DFT results

Calculations on intermetallic CePt4In (space group F-43m) with rev-vdW-DF2 (remark: doubtful: the smearing may have much effect on the result) yield a density of states N(E) averaged over approximately E_F ± 0.2 eV of 1.028 states/eV per atom.
With r2SCAN+SOC, we obtain for intermetallic BaAu3Ga (space group I4mm) a density of states N(E) averaged over approximately E_F ± 0.2 eV of 0.452 states/eV per atom.